formula & space group & case & theory & adsorption energy of H2O by a learned potential, on a structure that it relaxed and DFT didn't [eV] & adsorption energy of NH3 by a learned potential, on a structure that it relaxed and DFT didn't [eV] & adsorption energy of H2O less that of NH3 by a learned potential, on a structure that it relaxed and DFT didn't [eV] \\
\hline
MgNiIr$_5$CdB$_2$ (010) & Cmmm, no. 65 & slab: large & learned potential, on a structure that it relaxed and DFT didn't & -0.72 & -1.25 & 0.52 \\